With DFT (r2SCAN), we obtain for CeCuCd (P-62m) a formation energy relative to the convex hull of 23 meV atom⁻¹, an E_coh per atom of 3.20 eV per atom, a density of states at the Fermi level of 0.94 per eV per atom, a γ_band of 6.66 mJ/(mol K²) and a mass density of 7.76 g/cm^3. With DFT (r2SCAN), we obtain for Y2Ag (Pnma) a formation energy relative to the convex hull of 0.0 meV atom⁻¹, an E_coh per atom of 3.92 eV per atom, a density of states at the Fermi level of 0.89 per eV per atom, a γ_band of 6.30 mJ/(mol K²) and a mass density of 5.83 g/cm^3. With DFT (r2SCAN), we obtain for Y2WCrSi2C (Cm) a formation energy relative to the convex hull of 25 meV atom⁻¹, an E_coh per atom of 5.81 eV per atom, a density of states at the Fermi level of 0.27 per eV per atom, a γ_band of 4.48 mJ/(mol K²), a mass density of 6.79 g/cm^3 and a formation energy per atom including spin-orbit coupling of -0.571 eV per atom. With PBEsol+DMFT, we obtain for WCoNi2Ge2 (P4mm) a γ of 27.864 mJ/(mol K²). Calculations on Dy2Ti3Si4 (P41212) with DFT (r2SCAN) yield a formation energy relative to the convex hull of 0.0 meV atom⁻¹, a density of states at the Fermi level of 0.61 per eV per atom, a γ_band of 12.96 mJ/(mol K²), a mass density of 6.01 g/cm^3 and a total magnetic moment μ_tot excluding 4f electrons of 1.38 μB per formula unit. With DFT (r2SCAN), we obtain for Ag2Zn (P-62m) a formation energy relative to the convex hull of 0.0 meV atom⁻¹, an E_coh per atom of 2.45 eV per atom, a density of states at the Fermi level of 0.26 per eV per atom, a γ_band of 1.83 mJ/(mol K²) and a mass density of 9.64 g/cm^3. Calculations on BaSc2As2 (I4/mmm) with r²SCAN+rVV10 yield a formation energy relative to the convex hull of 70 meV atom⁻¹, an E_coh per atom of 4.63 eV per atom, a density of states at the Fermi level of 0.38 per eV per atom, a γ_band of 4.45 mJ/(mol K²) and a mass density of 4.69 g/cm^3. With DFT (r2SCAN), we obtain for Ba2Mo2N5 (C2/m) a formation energy relative to the convex hull of 0.0 meV atom⁻¹, an E_coh per atom of 5.23 eV per atom, a density of states at the Fermi level of 0.11 per eV per atom, a γ_band of 2.43 mJ/(mol K²) and a mass density of 5.90 g/cm^3. Calculations on Sc2MoN4 (Pmma) with PET-MAD, harmonic, on a structure that the potential relaxed and DFT didn't yield an edge ratio ν_high/ν_low of the lowest-lying vibrational band gap predicted by an ML potential (1 for a gapless spectrum) of 1.01, a zero-point energy from a machine-learned potential of 73.2 meV atom⁻¹ and a vibrational contribution to the entropy at T = 298 K (ML potential) of 115.5 J/(mol K). Calculations on LaNiAs2 (P4/nmm) (+2% (001) biaxial strain) with PBEsol+DMFT yield a γ of 7.172 mJ/(mol K²). Calculations on Sr3AuGa (C2/m) with DFT (r2SCAN) yield a formation energy relative to the convex hull of 66 meV atom⁻¹, an E_coh per atom of 2.82 eV per atom, a density of states at the Fermi level of 0.70 per eV per atom, a γ_band of 8.25 mJ/(mol K²), a mass density of 4.90 g/cm^3 and a formation energy per atom including spin-orbit coupling of -0.497 eV per atom. With DFT (r2SCAN), we obtain for Ag2ZrIn (P4mm) a formation energy relative to the convex hull of 99 meV atom⁻¹, an E_coh per atom of 3.58 eV per atom, a density of states at the Fermi level of 0.58 per eV per atom, a γ_band of 5.48 mJ/(mol K²) and a mass density of 8.90 g/cm^3. Calculations on PdCuAsO (P4/nmm) with DFT (r2SCAN) yield a formation energy relative to the convex hull of 310 meV atom⁻¹, an E_coh per atom of 3.77 eV per atom, a density of states at the Fermi level of 0.55 per eV per atom, a γ_band of 5.20 mJ/(mol K²) and a mass density of 6.52 g/cm^3. With r²SCAN+rVV10, we obtain for Ba2ZnHfS5 (Cmc2_1) a Cv (T = 50 K) of 68.4 J/(mol K), a Cv (T = 100 K) of 135.9 J/(mol K), a Cv (T = 200 K) of 191.7 J/(mol K), a Cv (T = 298 K) of 208.8 J/(mol K), a Cv (T = 600 K) of 220.5 J/(mol K) and a Cv (T = 1000 K) of 223.2 J/(mol K). Calculations on Zr3GeSi (Cmmm) with DFT (r2SCAN) yield a formation energy relative to the convex hull of 1 meV atom⁻¹, an E_coh per atom of 6.03 eV per atom, a density of states at the Fermi level of 0.77 per eV per atom, a γ_band of 9.10 mJ/(mol K²) and a mass density of 6.51 g/cm^3. With DFT (r2SCAN), we obtain for ScRuRhGa (Pmmm) a formation energy relative to the convex hull of 0.0 meV atom⁻¹, an E_coh per atom of 5.44 eV per atom, a density of states at the Fermi level of 0.40 per eV per atom, a γ_band of 3.76 mJ/(mol K²) and a mass density of 8.98 g/cm^3.